First-principles data

* Tm₅Ir₄Si₁₀ in P4/mbm: DFT-r2SCAN nearest-neighbour Si–Si distance 2.35 Å, shortest Ir–Si distance 2.37 Å, shortest Tm–Si distance 2.84 Å
* Zr4N3S in P63/mmc: DFT-r2SCAN bulk modulus K 219 GPa